Calculated properties

We ran HSEsol on CaCuPtSi2 (space group I-4m2, no. 119) (-1.2% (001) biaxial strain) and found that its wavenumber of the lowest-lying optical phonon at the Brillouin zone centre (negative if imaginary) is 108.1 cm-1.
We ran r2SCAN on Au3Ge2Sb2 (space group P-1, no. 2) and found that its absolute value of the nuclear quadrupole coupling constant of antimony is 118 MHz and its highest zero-field quadrupole resonance frequency of the Sb nuclei is 35.3 MHz.
We ran DD-RSH-CAM on a H monovacancy (V_H) in C6H12O2 (space group P-1, no. 2) (Wyck. 2i, x/a = 0.13, y/b = 0.22, z/c = 0.2) and found that its trap level E_t − E_v (1+/0) is 3.78 eV, its trap depth E_c − E_t (1+/0) is 6.85 eV, its trap level E_t − E_v (0/1-) is 8.92 eV and its trap depth E_c − E_t (0/1-) is 1.71 eV.
We ran r2SCAN on the TaNiB2(1 0 1) surface (space group Pnma, no. 62) (terminated by 2 Ni, with 2 B beneath) and found that its isotropic part of the surface stress tensor (positive for tension) is 3.4 N/m.
When BaB2N2F2 (space group P-3, no. 147) is calculated with r2SCAN+rVV10, the magnetic moment is 0.00 μB/atom.
We ran r2SCAN+rVV10 on bilayer NiS (remark: this method failed a lab check: work of separation) and found that its work of separation W_sep is 0.448 J/m2.
When Ca3GaN3 (space group Cmcm, no. 63) is calculated with r2SCAN, the electric field gradient V_zz at Ga is 19.0 ×10²¹ V/m², the asymmetry parameter η of the Ga EFG tensor is 0.51, the absolute value of the nuclear quadrupole coupling constant of gallium is 78.4 MHz and the highest zero-field quadrupole resonance frequency of the Ga nuclei is 40.8 MHz.
When Pb3SnO6 (space group R-3) (-1% uniaxial strain along [11-20]) is calculated with LDA, the theoretical smallest direct gap is 1.457 eV.
When Al2WO6 (space group P-31m) (at 7.5 GPa) is calculated with HSE06+BSE, the exciton binding energy (lowest direct state) is 0.997 eV, the energy of the first bright exciton is 3.565 eV and the n at 589 nm including e–h interaction is 2.313.
We ran r2SCAN+SOC on conduction electrons in Cd2ZnSe2S (space group Cmc21, no. 36) and found that its maximum S²σ/τ at room temperature is 1.4 ×10¹⁰ W/(m K² s), its maximum S²σ/τ at 600 K is 3.9 ×10¹⁰ W/(m K² s) and its maximum S²σ/τ at 900 K is 7.1 ×10¹⁰ W/(m K² s).
When NbCo6Ga5 (space group Cmmm, no. 65) is calculated with r2SCAN, the number of electrons in occupied 4p states per Ga atom is 2.4 and the Ga 4p-band center vs. E_F (occupied states) is -4.50 eV.
We ran r2SCAN+rVV10 on 121Sb Mössbauer spectroscopy of ordered RbYbSb0.5P0.5 (space group P4mm, no. 99) and found that its Sb Mössbauer shift δ (w.r.t. InSb) is 1.42 mm/s, its quadrupolar coupling constant at the Sb nucleus is -3.43 mm/s, its electric field gradient V_zz at Sb is 7.81 ×10²¹ V/m² and its asymmetry parameter η of the Sb EFG tensor is 0.00.
When a F monovacancy (V_F) in barium hexafluoroantimonate (space group P-1, no. 2) (Wyck. 2i, x/a = 0.46, y/b = 0.78, z/c = 0.09) is calculated with r2SCAN+rVV10 with HSE06 band edges (remark: further charges may be stable), the zero-phonon line for hole capture in charge state 0 is 4.91 eV, the d_FC (hole capture, initial charge state 0) is 2.33 eV, the mean phonon energy ħω for hole capture at q = 0 is 41 meV, the lower bound to the Huang-Rhys S factor for hole capture at a centre in charge state 0 is 56.7, the ΔE_b (classical, nonradiative hole capture, q = 0) is 0.72 eV and the luminescence peak if a centre of charge 0 captures a hole radiatively is 2.58 eV.
When ZnSnP2(101) on CuInSe2(101), coincidence cell 2 is calculated with r2SCAN+rVV10 with HSE06 band edges (remark: this method missed its lab check), the valence band offset E_v(ZnSnP2) − E_v(CuInSe2) is 0.28 eV and the conduction band offset E_c(ZnSnP2) − E_c(CuInSe2) is 1.26 eV.
When Rb2AgCrCl6 (space group Fm-3m) is calculated with HSE06, the theoretical band-gap energy is 2.96 eV.
We ran r2SCAN+SOC on BaCaSn (space group Pnma, no. 62) (remark: The undoped crystal's own electrons and holes change the coefficient by 10 μV/K or more up to 10¹⁹ per cm³ at 600 K and up to 10²⁰ at 900 K, and the second set's often at heavier doping and lower temperature too. Those values, of which some even have their sign reversed, hang on the gap, and on giving electrons and holes the same relaxation time. r2SCAN usually makes a gap too narrow. HSE06 gives these bands a gap of 0.57 eV) and found that its intrinsic Seebeck coefficient at room temperature is -377 μV K⁻¹, its intrinsic Seebeck coefficient at 600 K is -231 μV K⁻¹ and its intrinsic Seebeck coefficient at 900 K is -179 μV K⁻¹.
We ran r2SCAN on BSiGeAs (space group P-4) (2 + 2 superlattice) and found that its volume is 17.0 Å3/atom.
We ran r2SCAN on Ag2AsS2 (space group Pc) and found that its Pugh's ductility index (B/G) is 3.21, its speed of sound (longitudinal) is 3.42 km s⁻¹, its shear wave velocity is 1.60 km s⁻¹, its average acoustic velocity is 1.80 km s⁻¹, its T_D is 193 K and its amorphous limit of the lattice thermal conductivity is 0.48 W/m·K.
When ordered Fe3Ga0.5Al0.5 (space group P4/mmm, no. 123) is calculated with r2SCAN, the saturation magnetization is 1.75 T and the spin polarisation P(E_F) is -46 %.
We ran PBEsol on DyCu2Si2 (space group I4/mmm, no. 139) ([001] axis strained uniaxially by +2%) and found that its volume is 15.4 Å3/atom.
When InSbSe3 (space group Cmc21, no. 36) is calculated with r2SCAN+rVV10, the effective mass of electrons along the crystallographic a axis is 0.24 m₀, the effective mass of electrons along the crystallographic c axis is 0.39 m₀ and the electron effective mass along b is 0.46 m₀.
When LiAgCrO4 (space group I-4, no. 82) (uniaxial [001] strain of +3.6%, laterally clamped) is calculated with PBEsol, the strong-absorption edge at α = 10 × 10⁴ cm⁻¹ is 1.882 eV, the R(589 nm) is 30.39 %, the n at 589 nm is 3.090, the extinction coefficient at 589 nm is 1.014, the n at 193 nm is 1.795 and the extinction coefficient at 193 nm is 0.939.
When Ta substituting for Zr (next to 6 Te) in Zr3Se2Te4 (space group P-3m1) (1 in 12) is calculated with rVV10, the D(E) averaged from about 0.4 eV below to about 0.4 eV above E_F is 0.364 states/eV per atom.
When AlO2H(100) on CdZnTe2(001) [zincblende (100)] is calculated with r2SCAN+rVV10 with HSE06 band edges, the valence band offset E_v(AlO2H) − E_v(CdZnTe2) is -3.52 eV and the conduction band offset E_c(AlO2H) − E_c(CdZnTe2) is 2.81 eV.